| crystal | symmetry | functional | remark | mean electron effective mass [electron masses] |
|---|---|---|---|---|
| K2PuCl6 | No. 164 | HISS | doubtful | 3.69 |